Calculated properties

Q: What does r2SCAN meta-GGA give for Sr2Pb2ErCu3O8 in P4/mmm?
A: The unit-cell volume is 226.6 Å³, the number of atoms in the cell is 16 and the volume per atom is 14.16 Å³.

Task: estimate the GGA-PBEsol result for Mo<sub>2</sub>NiRu<sub>3</sub> in Cm, no. 8.
Answer: unit-cell volume 163.0 Å³ and number of formula units Z 2

Q: What does GGA-PBE give for CsRu2As2 in I4/mmm?
A: The unit-cell volume is 248.1 Å³, the number of atoms in the cell is 10 and the volume per atom is 24.81 Å³.

Task: estimate the GGA-PBEsol result for La<sub>2</sub>LiNiSi<sub>4</sub> in Amm2, no. 38.
Answer: unit-cell volume (Z = 2) 290.7 Å³

Task: estimate the HSE06 hybrid DFT result for Zn$_2$Hg$_2$STe$_2$Se in Pm.
Answer: unit-cell volume 225.3 Å³ and number of formula units Z 1

Task: estimate the vdW-DF3-opt1 result for Ag<sub>3</sub>CuIn<sub>2</sub> in Pm, no. 6.
Answer: unit-cell volume (Z = 1) 105.8 Å³ and volume per atom 17.64 Å³

Q: What does GGA-PBEsol give for C54 Al<sub>2</sub>Ru?
A: The unit-cell volume is 330.1 Å³ and the number of formula units Z is 8.

Task: estimate the PET-OMat-S (machine-learned potential) result for Ba<sub>4</sub>SSe<sub>4</sub>Sr in Immm, no. 71.
Answer: unit-cell volume (20 atoms) 709.5 Å³ and volume per atom 35.48 Å³

Q: What does r2SCAN meta-GGA give for CoRh<sub>2</sub>Si in Fm-3m, no. 225?
A: The unit-cell volume (Z = 4) is 201.6 Å³.

Q: What does r2SCAN meta-GGA give for Ag<sub>8</sub>Cr in I4/mmm, no. 139?
A: The unit-cell volume is 309.8 Å³, the number of atoms in the cell is 18 and the volume per atom is 17.21 Å³.

Task: estimate the r2SCANh result for As<sub>8</sub>B<sub>16</sub>BiP<sub>7</sub> in I-4, no. 82.
Answer: unit-cell volume (Z = 2) 834.6 Å³

Task: estimate the r2SCAN+U result for Fe<sub>13</sub>O<sub>15</sub> in P-1, no. 2.
Answer: unit-cell volume (Z = 1) 295.4 Å³

Q: What does r2SCAN+rVV10 give for Bi<sub>2</sub>K<sub>6</sub>O in C2/m, no. 12?
A: The unit-cell volume (Z = 2) is 621.9 Å³.

Q: What does GGA-PBEsol give for C<sub>4</sub>Si<sub>3</sub>W in Fmm2, no. 42?
A: The unit-cell volume (Z = 4) is 357.2 Å³.

Q: What does PBE+D3 give for Bi<sub>2</sub>Fe<sub>4</sub>O<sub>9</sub> in Pbam, no. 55 (remark: D3 may have made this false)?
A: The unit-cell volume is 405.9 Å³, the number of atoms in the cell is 30 and the volume per atom is 13.53 Å³.

Q: What does GGA-PBEsol give for MgPt in P4/mmm, no. 123?
A: The unit-cell volume (Z = 1) is 30.66 Å³.

Q: What does r2SCAN+rVV10 give for Th(SO<sub>4</sub>)<sub>2</sub>·9H<sub>2</sub>O in P2<sub>1</sub>/m, no. 11?
A: The unit-cell volume (Z = 2) is 684.0 Å³.

Task: estimate the GGA-PBEsol result for H<sub>2</sub>LiNaSe<sub>2</sub> in Pnn2, no. 34.
Answer: unit-cell volume 258.9 Å³, number of atoms in the cell 12 and volume per atom 21.57 Å³

Task: estimate the r2SCAN meta-GGA result for NdO<sub>4</sub>Sr<sub>3</sub> in Pm-3m, no. 221.
Answer: unit-cell volume 133.3 Å³ and number of formula units Z 1

Q: What does rev-vdW-DF2 give for ordered Sb<sub>2</sub>Te<sub>1.5</sub>Se<sub>1.5</sub> in Cm, no. 8?
A: The unit-cell volume (20 atoms) is 603.4 Å³.

Q: What does HSE06 hybrid DFT give for CuZnGaSe3 in Cm?
A: The unit-cell volume (Z = 2) is 270.5 Å³.

Q: What does r2SCAN+U give for CrO<sub>7</sub>P<sub>2</sub>Zn in P-1, no. 2?
A: The unit-cell volume is 256.3 Å³ and the number of formula units Z is 2.

Q: What does DFT-LDA give for Ge<sub>4</sub>Pb<sub>7</sub>Sn in P3m1, no. 156?
A: The unit-cell volume (Z = 1) is 311.8 Å³.

Task: estimate the r2SCAN+U result for NaCa6Ni3O12 in C2.
Answer: unit-cell volume 501.2 Å³ and number of formula units Z 2

Task: estimate the r2SCAN meta-GGA result for AuH<sub>2</sub>Na in R-3m, no. 166.
Answer: unit-cell volume (hexagonal axes, Z = 3) 173.4 Å³ and volume per atom 14.45 Å³

Task: estimate the r2SCAN meta-GGA result for AgAu<sub>7</sub>CuSn<sub>3</sub> in Imm2, no. 44.
Answer: unit-cell volume 443.3 Å³ and number of formula units Z 2

Q: What does rev-vdW-DF2 give for C<sub>4</sub>Cl<sub>3</sub>CoO<sub>4</sub>Pb in R3, no. 146?
A: The unit-cell volume (hexagonal axes) is 795.7 Å³, the number of atoms in the cell is 39 and the volume per atom is 20.40 Å³.

Task: estimate the r2SCAN meta-GGA result for Au<sub>7</sub>Pd in Fm-3m, no. 225.
Answer: unit-cell volume 549.4 Å³, number of atoms in the cell 32 and volume per atom 17.17 Å³

Q: What does SCAN+rVV10 give for HgSeSi in Pmn2<sub>1</sub>, no. 31?
A: The unit-cell volume (6 atoms) is 144.6 Å³.

Q: What does GGA-PBEsol give for HfTi2ZrO8 in Pmm2?
A: The unit-cell volume (12 atoms) is 152.0 Å³ and the volume per atom is 12.66 Å³.

Task: estimate the r2SCAN+rVV10 result for Bi<sub>3</sub>CeK<sub>4</sub>S<sub>8</sub> in R-3m, no. 166.
Answer: unit-cell volume (hexagonal axes, 48 atoms) 1300 Å³

Task: estimate the r2SCAN meta-GGA result for cubic BaO<sub>3</sub>Sn in Pm-3m, no. 221.
Answer: unit-cell volume (5 atoms) 70.68 Å³